MnPtSb (F-43m)
functional: PBEsol
net moment per formula unit: 4.01 μB

RhPd14Sn (Amm2)
functional: r2SCAN
net magnetisation: 4.71 μB per formula unit

MoReB4 (P-6m2)
functional: r2SCAN
total spin moment: 0.00 μB per formula unit

Rb2YNp3O12 (C2/m)
functional: r2SCAN
magnetic moment: 0.00 μB per formula unit

Ba4Nb2O9 (P321)
functional: r2SCAN
total magnetic moment per formula unit: 0.00 μB

Sc2Al (P63/mmc)
functional: r2SCAN
net magnetic moment: 0.8 μB per formula unit

K2NbVO6 (Pm)
functional: r2SCAN
net magnetic moment: 0.00 μB per formula unit

Co4Al3Si (R3)
functional: PBEsol
total magnetic moment per formula unit: 0.00 μB

WRh2Zn (Fm-3m)
functional: r2SCAN
remark: the magnetic order is undecided
total magnetic moment per formula unit: 1.01 μB

Na3Cr2ZrTe6 (C2/m)
functional: r2SCAN+rVV10
magnetic moment per formula unit: 7.00 μB

RuPd3Ge2Si2 (P4mm)
functional: PBEsol
total magnetic moment: 0.48 μB/formula unit

ZrSbSe (Immm)
functional: r2SCAN
total magnetic moment: 0.00 μB per formula unit

CoNi8 (I4/mmm)
functional: r2SCAN
total spin moment: 7.82 μB per formula unit

Hf6Pb4B3 (R-3m)
functional: r2SCAN
magnetic moment: 0.00 μB/formula unit

LaYSc (P4/nmm)
functional: r2SCAN
total magnetic moment per formula unit: 0.00 μB

CaAlTeO6 (P-31c)
functional: r2SCAN
net magnetic moment: 1.00 μB per formula unit